## monoclinic ordered SnS0.5Se1.5 [Cm], ultrathin sheet, 1 layer
rVV10 results
cleavage energy: 0.37 J/m2

## tetragonal Hf1 Ni1 Rh1 Zn1 [I-4m2], (100) slab, 4.0 Å film
HSE06 hybrid DFT results
density of states within about 0.2 eV of the Fermi level: 0.527 states/eV per atom